Formula & Space group & Functional & Remark & Result \\
\hline
Ba$_{2}$HfZrO$_{6}$ & No. 225 & HSE06 & - & ion-clamped dielectric constant 4.18; refractive index 2.05; birefringence magnitude 0.000; below-bandgap Fresnel reflectance 0.118; electronic polarizability 18.1 Å³ per formula unit \\
V3WSe8 & Cm & r2SCAN+U+rVV10 and PBEsol+U & - & ion-clamped dielectric constant 23.8; ionic dielectric constant 0.18; refractive index 4.88; birefringence magnitude 2.994; below-bandgap Fresnel reflectance 0.435; electronic polarizability 52.7 Å³ per formula unit \\
inverse perovskite barium lithium fluoride & - & PBEsol & - & ion-clamped dielectric constant 2.69 \\
SrAsF$_{5}$ & No. 57 & HSE06 & - & ion-clamped dielectric constant 2.35; refractive index 1.53; birefringence magnitude 0.065; below-bandgap Fresnel reflectance 0.044; electronic polarizability 7.69 Å³ per formula unit \\
Hf$_{2}$TiNb$_{3}$O$_{9}$N$_{3}$ & No. 4 & HSE06 & - & ion-clamped dielectric constant 6.56; frequency of the lowest Γ-point optical mode 66 1/cm; highest zone-centre vibrational frequency including the LO shift 864 1/cm \\
LiAlSi & F-43m & r2SCAN & - & ion-clamped dielectric constant 13.3; ionic dielectric constant 3.35; refractive index 3.64; birefringence magnitude 0.000; below-bandgap Fresnel reflectance 0.324; electronic polarizability 9.94 Å³ per formula unit \\
MgZnO2 & Pna21 & HSE06 & - & ion-clamped dielectric constant 3.17; refractive index 1.78; birefringence magnitude 0.018; below-bandgap Fresnel reflectance 0.079; electronic polarizability 4.74 Å³ per formula unit \\
Ag$_{3}$Sc(AsO$_{4}$)$_{2}$ & No. 12 & r2SCAN & has imaginary modes & ion-clamped dielectric constant 4.08; refractive index 2.02; birefringence magnitude 0.046; below-bandgap Fresnel reflectance 0.114; electronic polarizability 22.6 Å³ per formula unit; highest polar longitudinal optical phonon frequency 889 1/cm \\